{"compound": "SrSmCoO4", "space_group": "I4mm", "method": "PBEsol, harmonic, at constant volume", "constant-volume heat capacity at 298 K (PBEsol, harmonic approximation) [J/(mol K)]": 142.1}
{"compound": "Au2TlPb3", "space_group": "#115", "method": "PBEsol, harmonic, at constant volume", "constant-volume heat capacity at 298 K (PBEsol, harmonic approximation) [J/(mol K)]": 148.2}